Calculated properties

Crystal  Space group  Functional  Result
defect chalcopyrite HgAl2Se4  I-4  r²SCAN+rVV10  shear modulus 22 GPa; Young's modulus 55 GPa
cubic NaTl2ScF6  Fm-3m  r2SCAN meta-GGA  shear modulus 23 GPa; Young's modulus 60 GPa
tetragonal C8H24N2O4S  P4_2/nmc  r²SCAN+rVV10  shear modulus 7.7 GPa; Young's modulus 20.5 GPa; Poisson ratio 0.33; density 1.37 g/cm³; hydrostatic bulk modulus 19.6 GPa; universal anisotropy index 0.05
monoclinic Zr6CO2N3  C2/m  r2SCAN meta-GGA  shear modulus 125 GPa; Young's modulus 317 GPa; Poisson ratio 0.27; density 7.14 g/cm³; hydrostatic bulk modulus 230 GPa; universal anisotropy index 0.52